First-principles data

crystal, space group, case, method, remark, substitution energy [eV]
Cs₂PdH₂, "I4/mmm, No. 139", "Ba substituting for Cs, substitution level 1/10", hybrid DFT (HSE06), -, -0.30
MnAl₂, "Cmcm, No. 63", "Zn substituting for Al (next to 6 Al and 6 Mn), substitution level 1/24", r2SCAN+rVV10, not the ground state; doubtful: it includes the strain energy of another functional's geometry, 0.37
Sc₂InN₃, "Pmmm, No. 47", "Cd substituting for In, substitution level 1/4", optB86b-vdW, doubtful: it includes the strain energy of another functional's geometry, 1.53
FeCo2Ga, Fm-3m, "Zn substituting for Fe, 1 in 8", DFT-PBEsol, -, 0.29
Sr₂Pt₃Al₄Ge, "P-4m2, No. 115", "Zn substituting for Ge, substitution level 1/4", MACE-MPA-0 (machine-learned potential), -, 0.19
TaW₃S₃Se₅, "P1, No. 1", "vanadium substituting for W (next to 1 S and 5 Se), substitution level 1/6", MS-B86bl, doubtful: it includes the strain energy of another functional's geometry, -0.25
KIrS₂, "R3m, No. 160", "Sb substituting for S (site 1 of 2), substitution level 1/14", hybrid DFT (HSE06), doubtful: it includes the strain energy of another functional's geometry, 2.62
Sc₆ZrSe₈, "I4/mmm, No. 139", "Te substituting for Se (6-fold site), substitution level 1/16", DFT (r2SCAN), -, 1.44
Mg₅Sc₃, "Cmmm, No. 65", "Lu substituting for Sc (14-fold site), substitution level 1/12", MACE-MPA-0 (machine-learned potential), -, 0.03
Nb₅Se₄, "I4/m, No. 87", "Br substituting for Se, substitution level 1/12", SevenNet-l3i5 (machine-learned potential), -, 1.06
HfZr₂TaSe₈, "C2/m, No. 12", "Sb substituting for Se (site 4 of 4), substitution level 1/16", MACE-MPA-0 (machine-learned potential), doubtful: it includes the strain energy of another functional's geometry, 2.13
keithconnite (Pd₂₀Te₇), -, "Cd substituting for Pd (site 3 of 4), substitution level 1/20", hybrid DFT (HSE06), -, 0.29
InAl₅N₄As₂, "R3, No. 146", "B substituting for Al (site 2 of 3), substitution level 1/10", DFT (r2SCAN), -, 3.22
SnGe11, R3, "N substituting for Ge (site 2 of 7), 1 in 44", MACE-MPA-0 (machine-learned potential), -, 2.04
Sc₂GeSe₄, "R3m, No. 160", "S substituting for Se (site 1 of 4), substitution level 1/16", rVV10, -, -0.20
V₂TiMoO₈, "Cmm2, No. 35", "S substituting for O (site 3 of 4), substitution level 1/16", DFT-PBEsol, -, 4.06
Ag₂ZnAlF₇ weberite, -, "Hg substituting for Ag (8-fold site), substitution level 1/8", DFT-PBEsol, doubtful, 0.49
Ta₃WO₆, "R3, No. 146", "Nb substituting for Ta (site 3 of 3), substitution level 1/12", hybrid DFT (HSE06), -, -1.79
NbVNi, Amm2, "Zr substituting for V (site 1 of 3), 1 in 12", PET-OMAD-S (machine-learned potential), -, 1.31
Ca₂MgSe₃, "Immm, No. 71", "S substituting for Se (site 2 of 2), substitution level 1/15", DFT-PBEsol, -, -0.31
Ca₄PdO₆, "R-3c, No. 167", "La substituting for Ca (6-fold site), substitution level 1/16", r2SCAN+D3(BJ), -, 0.19
MgVGaO₄, "Imma, No. 74", "Mn substituting for vanadium, substitution level 1/4", DFT (r2SCAN), "doubtful: the cells may differ in a second way, such as a distortion that only some of them made, so their differences needn't come from the stated change", 1.26
copper(I) tetracyanoborate, "P-43m, No. 215", "Ru substituting for Cu, substitution level 1/4", r2SCAN+D3(BJ), -, 2.34